Simulation summary

K₃Y₃TcO₈ (R3̄m, No. 166) / r2SCAN meta-GGA / energy above hull (E_hull) 21 meV/atom / atomisation energy per atom 5.68 eV/atom / density ρ 4.16 g/cm^3
molybdenum oxide trifluoride (MoOF₃) (Cm, No. 8) / r2SCAN+U+rVV10 / energy above hull (E_hull) 2 meV/atom / density ρ 4.52 g/cm^3